DFT results

Compound; Space group; Functional; Result
K3IrC6N6; Pbcn; DFT-r2SCAN; "mean Bader charge (K) 0.89 e; mean Bader charge (Ir) 1.10 e; mean Bader charge (C) 0.84 e; mean Bader charge (N) -1.47 e"
HfSb; P6_3/mmc; DFT-r2SCAN; "interband ε2 (0.5 eV) 33; interband ε2 (0.75 eV) 28; interband ε2 (1 eV) 22; interband ε2 (1.25 eV) 20; interband ε2 (1.5 eV) 16; interband ε2 (2 eV) 12"
Ca3Ag8Al; R3m; DFT-r2SCAN; "states at the Fermi level per eV per atom of its element (Ca 3d) 0.41; states at the Fermi level per eV per atom of its element (Ag 4d) 0.044; states at the Fermi level per eV per atom of its element (Al 3p) 0.83"
Nb3LaO6; P6_3/mcm; DFT-r2SCAN; surface energy of the lowest termination of the easiest face 1.52 J/m²